Simulation summary

Q: What does vdW-DF3-opt2 give for La2Ru3CoPb4 (P-4m2)?
A: The D(E) averaged from about 0.2 eV below to about 0.2 eV above E_F is 0.651 states/eV per atom.

Q: What does DFT-PBEsol give for the Zr-Au compound ZrAu4 (I4/m) (under biaxial strain of +1% in the (001) plane)?
A: The D(E) averaged from about 0.2 eV below to about 0.2 eV above E_F is 0.373 states/eV per atom, the strain-induced change in total energy is 1.111 meV atom⁻¹ and the average in-plane stress (tensile positive) is 1.000 GPa.

Q: What does DFT-HSE06 give for UCo2Ge2 (I4/mmm)?
A: The D(E) averaged from about 0.2 eV below to about 0.2 eV above E_F is 0.442 states/eV per atom, the spin polarisation in the vicinity of the Fermi level is -23.42 % and the largest on-site spin moment is 1.781 Bohr magnetons.

Task: estimate the WC result for Ti2NiH2 (I4/mmm).
Answer: D(E) averaged from about 0.2 eV below to about 0.2 eV above E_F 0.924 states/eV per atom